According to DD-RSH-CAM, a Zn-on-Se antisite defect (Zn_Se) in MgZn3Se4 in P-43m has a spectral width of the emission at T = 300 K (h⁺ capture, initial q = +1) of 0.46 eV.
According to r2SCAN, HfZrPdAg in P4mm has an interband imaginary permittivity ε″ at 0.5 eV of 8.5, an interband imaginary permittivity ε″ at 0.75 eV of 19, an interband imaginary permittivity ε″ at 1 eV of 34, an interband imaginary permittivity ε″ at 1.25 eV of 40, an interband imaginary permittivity ε″ at 1.5 eV of 34 and an interband imaginary permittivity ε″ at 2 eV of 17.
According to r2SCAN, SrRhIr2Ga4 in R-3m has a 4d orbital population per Rh atom (occupied states) of 8.4, an EF-referenced center of mass of the occupied Rh 4d partial DOS of -3.06 eV, a 5d orbital population per Ir atom (occupied states) of 8.1, an EF-referenced center of mass of the occupied Ir 5d partial DOS of -2.87 eV, a 4s orbital population per Ga atom (occupied states) of 1.1 and an EF-referenced center of mass of the occupied Ga 4s partial DOS of -7.12 eV.
According to r²SCAN with HSE06 band edges, a C substitutional on O (C_O) in CaC2-type BaO2 has a (+1/0) charge transition level above the VBM of 1.13 eV, a (+1/0) charge transition level below the CBM of 2.69 eV and a (0/-1) charge transition level above the VBM of 3.69 eV.
According to TASK, BeSnP2 in I-42d has a calculated offset of the lowest direct gap above the band gap from the TASK meta-GGA of 0.21 eV.
At the r2SCAN level, La7B in P6_3/mmc (remark: the magnetic order is undecided) shows a largest atom-resolved magnetic moment of 0.30 Bohr magnetons, a magnetization of 0.05 T, a magnitude of the spin polarization at the Fermi level of 33 % and a lowest energy among non-FM spin configurations, referenced to FM of 1 meV per magnetic atom.
According to r2SCAN, Li2MgZrO4 in I-4m2 has a volume of 10 Å^3/atom.
According to r²SCAN shifted to the HSE06 gap + SOC, Ag2BiScS4 in P2/m has a calculated onset–gap separation (E_onset − E_gap) of 0.77 eV, a direct absorption onset at α = 10 μm⁻¹ of 2.19 eV, a direct absorption coefficient at 589 nm of 3.3 per μm and a photovoltaic efficiency limit of a 0.5 μm film from direct optical transitions of 12.5 %.
At the r²SCAN+rVV10 level, C12H14AgN7O3 in C2/c shows an effective mass of electrons of 17.00 m_0.
At the r²SCAN+rVV10 level, HgIn2Te2 in P2_1/m shows a bandgap calculated with spin–orbit coupling (SOC) of 0.00 eV.
According to r²SCAN+rVV10, I-42d AgInS2(101) on top of R-3c Al2O3(01-12) has a work of separation per unit area of 0.754 J/m2, a shortest distance across the interface of 2.21 Å and an interface dipole potential step ΔV of 0.831 eV.
According to PET-MAD-S 1.6+D3(BJ) (machine-learned potential), paraelectric BaAl2O4 (uniaxial strain ε = -1.5% along [1-100]) has a lowest optical-branch frequency at the BZ center (negative for an imaginary mode) of 75.45 cm⁻¹.